First-principles data

* Bi3 Cl1 O4 P1 Sb1 in #8: PBE conventional cell volume 383.4 Å³, number of formula units Z 2, volume per atom 19.17 Å³
* Cs2SnHgI6 in R-3: PET-OMAD-S (machine-learned potential) conventional cell volume (hexagonal axes) 1291 Å³, number of atoms in the cell 30, volume per atom 43.04 Å³